Simulation summary

1. α-GeTe [R3m], interstitial Ge, in the growth that favours it most: r2SCAN+rVV10 with HSE06 band edges E_f(q = +4, EF = E_VBM) 2.44 eV, E_f(q = +3, EF = E_VBM) 2.41 eV, E_f(q = +2, EF = E_VBM) 1.87 eV, E_f(q = +1, EF = E_VBM) 2.15 eV, E_f(q = 0, EF = E_VBM) 2.17 eV, E_f(q = -1, EF = E_VBM) 2.64 eV
2. tetragonal MgGa2SiAs4 [I-42m, no. 121], missing Si atom (v(Si)), in the growth limit that most favours this defect: r2SCAN with HSE06 band edges (remark: further charges may be stable) E_f(q = +2, EF = E_VBM) 1.30 eV, E_f(q = +1, EF = E_VBM) 1.96 eV, E_f(q = 0, EF = E_VBM) 2.42 eV, E_f(q = -1, EF = E_VBM) 3.49 eV, E_f(q = -2, EF = E_VBM) 4.66 eV, E_f(q = -3, EF = E_VBM) 6.24 eV
3. monoclinic Tl3Cu3Ta2S8 [C2, no. 5], Eu replacing Cu (Eu(Cu)), 4c position, (x, y, z) = (0.13, 0.25, 0.68), growth chemical potentials minimizing the defect's E_form: r2SCAN+rVV10 with HSE06 band edges E_f(q = +1, EF = E_VBM) 0.54 eV, E_f(q = 0, EF = E_VBM) 2.85 eV, E_f(q = -1, EF = E_VBM) 5.63 eV
4. Mg6Se5S [C2/m], interstitial Se, in the growth that favours it most: r2SCAN with HSE06 band edges (remark: further charges may be stable) E_f(q = -1, EF = E_VBM) 5.85 eV
5. Y3IrO6 [R-3], Y vacancy, in the growth that favours it most: r2SCAN with HSE06 band edges (remark: further charges may be stable) E_f(q = -1, EF = E_VBM) 2.17 eV, E_f(q = -2, EF = E_VBM) 3.48 eV, E_f(q = -3, EF = E_VBM) 5.23 eV
6. rhombohedral Ba2MgC6O6N6 [R-3, no. 148], O-on-N antisite (O(N)), μi fixed by the host's decomposition phases: r2SCAN with HSE06 band edges (remark: further charges may be stable) E_f(q = 0, EF = E_VBM) 3.13 eV, E_f(q = -1, EF = E_VBM) 7.32 eV, E_f(q = -2, EF = E_VBM) 13.15 eV
7. tetragonal ordered CuIn0.5Al0.5Te2 [I-42m, no. 121], N replacing Te (N(Te)), in the growth limit that most favours this defect: r2SCAN+rVV10 with HSE06 band edges E_f(q = 0, EF = E_VBM) 3.87 eV, E_f(q = -1, EF = E_VBM) 3.92 eV